DFT results

1. HgLiKS2 (I-4m2): r2SCAN cell volume V (Z = 2) 233.7 Å³
2. CuHfMg14 (Amm2): r2SCAN cell volume V (Z = 2) 684.5 Å³